DFT results

CoSc2RhTe2 (space group P-4m2); r2SCAN with the gap of HSE06, with independent particles; 365 nm k value of the film: 2.07; real part of the film's complex refractive index at 365 nm: 3.39